Computed values

[r2SCAN meta-GGA] monoclinic CaAg(CO₃)₂ [C2/c, No. 15]: crystallographic density Dx = 3.62 g/cm3
[r2SCAN meta-GGA] hexagonal Ca₂MgSiF₂ [P6₃/mmc, No. 194]: crystallographic density Dx = 2.46 g/cm3, ΔE vs. competing phases = 201 meV atom⁻¹, atomization energy per atom = 4.22 eV atom⁻¹
[r2SCAN meta-GGA] Fe₆₀Co₂₇Ta₇B₆ amorphous alloy (at.%) (remark: a learned potential made the glass): mass density ρm = 8.86 g/cm3
[r²SCAN+rVV10] a-As₇Sb₉Se₈₄ (at.%): dens. = 4.449 g/cm3, Young's modulus = 12.293 GPa, mean bond distance = 2.446 Å
[r2SCAN meta-GGA] Pr4Ni3C5 [C2/m]: crystallographic density Dx = 6.76 g/cm3, ΔE vs. competing phases = -2 meV atom⁻¹, N(EF) = 0.45 per eV per atom
[r2SCAN meta-GGA] tetragonal GdCr₂Ge₂C [P4/mmm, No. 123]: crystallographic density Dx = 7.78 g/cm3, ΔE vs. competing phases = 47 meV atom⁻¹, atomization energy per atom = 4.77 eV atom⁻¹, N(EF) = 0.40 per eV per atom
[r2SCAN meta-GGA] tetragonal NbPd₅Ag₂ [I4/mmm, No. 139]: crystallographic density Dx = 11.13 g/cm3, ΔE vs. competing phases = 1 meV atom⁻¹, atomization energy per atom = 4.36 eV atom⁻¹, N(EF) = 0.33 per eV per atom
[DFT (PBEsol)] tetragonal ScSbSe [I4/mmm, No. 139]: crystallographic density Dx = 6.074 g/cm3, mean nearest-neighbour distance = 2.746 Å, a-axis length = 3.996 Å, unit cell dimension c = 16.82 Å, average distance from the Sb site to its 4 nearest neighbors = 2.826 Å